We ran PBEsol, quasi-harmonic to first order, at constant pressure, with the electrons' part, if any on hexagonal Ag3Tl7 (space group P6_3mc) and found that its molar heat capacity Cp at 300 K using the PBEsol functional is 269 J/(mol K).

When hexagonal Hf3AlB8 (space group P6/mmm) is calculated with PET-OMAD-S (machine-learned potential), the linear CTE α_avg (300 K) is 6.116 10⁻⁶/K, the macroscopic Grüneisen parameter at 300 K is 1.435, the constant-pressure heat capacity at 300 K is 198.8 J/(mol K) and the entropy at 298.15 K is 174.4 J/(mol K).

We ran PBEsol, harmonic on tetragonal SrIr2Ge2 (space group I4/mmm) (element: Ge) and found that its top-to-bottom frequency ratio of the lowest-lying gap in the PBEsol phonon spectrum (1 when there is no gap) is 1.49, its zero-point vibrational energy calculated with PBEsol is 29.3 meV/atom, its vibrational contribution to the entropy at T = 298 K from DFT-PBEsol is 175.0 J/(mol K), its constant-volume heat capacity at 298 K (PBEsol, harmonic approximation) is 118.0 J/(mol K), its mean vibration frequency ⟨ω⟩ of germanium atoms with the PBEsol functional is 205 1/cm and its 1D u_rms (Ge, 298 K, PBEsol) is 0.071 Å.

When AcNiO3 (space group Pm-3m) (temperature: 300) is calculated with self-consistent phonons (a learned potential corrected by PBEsol, on DFT's structure as the potential relaxed it when warm), the phonon entropy Sph (300 K, SCPH, PBEsol-corrected machine-learning force field) is 117.0 J/(mol K) and the SCPH phonon stabilisation temperature with an interatomic potential corrected to PBEsol is 0.0 K.